{"compound": "Cu2InAlSe3S", "space_group": "P1, #1", "system": "(0 1 -1) facet, Cu-terminated, with S beneath, from the bulk band edges", "method": "HSE", "surface electron affinity χ [eV]": 4.4}
{"compound": "Al4TiO8", "space_group": "C2/m, #12", "system": "(0 0 1) facet, O-terminated, with Al beneath, from the bulk band edges", "method": "r²SCAN", "surface electron affinity χ [eV]": 5.8}
{"compound": "skutterudite IrP3", "space_group": "Im-3", "system": "(310) surface, ending in P (out of 3 P) over 2 Ir, from the bulk band edges", "method": "r²SCAN", "surface electron affinity χ [eV]": 4.0}
{"compound": "CH3O3PPb", "space_group": "R-3, #148", "system": "(11-20) facet, H-terminated, with a half-occupied layer of H and C beneath, from the bulk band edges", "method": "HSE", "surface electron affinity χ [eV]": 1.6}
{"compound": "Mg2Al2S2Se3", "space_group": "P-3m1, #164", "system": "2D slab, thickness of 2 layers", "method": "r²SCAN+rVV10", "surface electron affinity χ [eV]": 3.0}
{"compound": "Y2Mo3O12 (yttrium molybdate)", "space_group": "Pba2, #32", "system": "(0 0 1) facet, O-terminated, with Mo and O beneath, from the bulk band edges", "method": "r²SCAN", "surface electron affinity χ [eV]": 5.2}
{"compound": "SrRhTeO6", "space_group": "P312, #149", "system": "(10-11) facet, terminated by 2 O, with Rh beneath, from the bulk band edges", "method": "r²SCAN", "surface electron affinity χ [eV]": 5.2}
{"compound": "Cs2NaCrF6", "space_group": "R-3m, #166", "system": "(0001) facet, terminated by a half-occupied layer of Na, with Cs beneath, from the bulk band edges", "method": "r²SCAN+U", "surface electron affinity χ [eV]": 0.5}
{"compound": "NaUP3O11", "space_group": "P21/c, #14", "system": "(0 1 0) facet, terminated by Na (out of NaO), with O (out of NaO), 2 O, O, O, P, PO, O, U, PO, 2 O, O, O, 2 O, PO, U, O, PO, P, O, O, 2 O, NaO, NaO and 2 O beneath, from the bulk band edges", "method": "r²SCAN", "surface electron affinity χ [eV]": 4.0}
{"compound": "K2Na(NH2)3", "space_group": "P42/m, #84", "system": "(0 0 1) facet, terminated by a half-occupied layer of K, with 2 H beneath, from the bulk band edges", "method": "r²SCAN", "surface electron affinity χ [eV]": 1.4}
{"compound": "Li4UO5", "space_group": "I4/m", "system": "(101) surface, ending in Li over O, from the bulk band edges", "method": "HSE", "surface electron affinity χ [eV]": 2.0}
{"compound": "Rb2LiGaF6", "space_group": "R-3m", "system": "(11-20) surface, ending in 2 F over Rb2LiGaF2, from the bulk band edges", "method": "r²SCAN", "surface electron affinity χ [eV]": 1.4}
{"compound": "HgSnS", "space_group": "P21/m", "system": "(010) surface, 6.0 Å film", "method": "HSE", "remark": "doubtful", "surface electron affinity χ [eV]": 3.8}
{"compound": "W3Mo2S10", "space_group": "Cm, #8", "system": "2D slab, 1-layer", "method": "rVV10", "surface electron affinity χ [eV]": 4.3}
{"compound": "Cs2KMoF6", "space_group": "Fm-3m", "system": "(100) surface, ending in half a plane of Cs over F, from the bulk band edges", "method": "HSE", "surface electron affinity χ [eV]": -0.8}
{"compound": "CdAlSbSe", "space_group": "R3m, #160", "system": "(11-20) facet, CdAlSbSe-terminated, with CdAlSbSe beneath, from the bulk band edges", "method": "HSE", "surface electron affinity χ [eV]": 4.1}